1. MgCo4O8 (C2/m): r²SCAN+U unit cell volume 262.3 Å³, number of formula units Z 2
2. Ba6Se3SBr2 (C2/m, No. 12): r²SCAN+rVV10 unit cell volume 838.6 Å³, number of formula units Z 2
3. LiB2F7 (C2, No. 5): PBE unit cell volume (20 atoms) 237.8 Å³
4. Ag3CuSe2 (R32, No. 155): PET-OMAD-S (machine-learned potential) unit cell volume (hexagonal axes) 364.2 Å³, number of formula units Z 3
5. Zn4B6O13 (I-43m): r2SCAN unit cell volume 416.3 Å³, number of formula units Z 2
6. Eu3Y7RhCd3 (P63/mmc, No. 194): PBE+U unit cell volume 843.1 Å³, number of formula units Z 2
7. Y3Bi2Se (P-3m1, No. 164): r²SCAN+rVV10 unit cell volume 171.5 Å³, number of atoms in the cell 6
8. C4H16In2N2Sb2Se7 (C2/c, No. 15): r²SCAN+rVV10 unit cell volume (132 atoms) 2050 Å³